Crystal & Space group & Theory & Result \\
\hline
InSe3 & P1 & r2SCAN+rVV10 & mean phonon frequency (In) 120 cm-1; mean phonon frequency (Se) 135 cm-1 \\
Ca4MnF10 & R-3m & r2SCAN+U & mean phonon frequency (Ca) 234 cm-1; mean phonon frequency (Mn) 165 cm-1; mean phonon frequency (F) 272 cm-1 \\
tetragonal Mn1 Mo1 O6 Sr2 & I4/m & r2SCAN+U & mean phonon frequency (Sr) 128 cm-1; mean phonon frequency (Mn) 276 cm-1; mean phonon frequency (Mo) 252 cm-1; mean phonon frequency (O) 386 cm-1 \\
cubic Se8 Si1 V4 & F-43m & r2SCAN & mean phonon frequency 186 cm-1; Debye temperature of the mean phonon frequency 356 K; widest phonon gap 31 cm-1; zero point energy 34.5 meV/atom; isochoric specific heat at 298 K 0.347 J/(g K) \\
orthorhombic Al2 As2 Cs2 O7 & Imm2 & r2SCAN & mean phonon frequency (Cs) 57 cm-1; mean phonon frequency (Al) 479 cm-1; mean phonon frequency (As) 237 cm-1; mean phonon frequency (O) 448 cm-1 \\
orthorhombic Ba1 Fe1 O4 Y1 & Pnma & r2SCAN+U & mean phonon frequency (Ba) 105 cm-1; mean phonon frequency (Y) 197 cm-1; mean phonon frequency (Fe) 260 cm-1; mean phonon frequency (O) 376 cm-1 \\
tetragonal Cr1 Cu2 Te4 & I-42m & r2SCAN+rVV10 & mean phonon frequency (Cu) 150 cm-1; mean phonon frequency (Cr) 232 cm-1; mean phonon frequency (Te) 96 cm-1 \\
orthorhombic Al1 Ba3 F9 & Pnma & r2SCAN & mean phonon frequency (Ba) 103 cm-1; mean phonon frequency (Al) 467 cm-1; mean phonon frequency (F) 267 cm-1 \\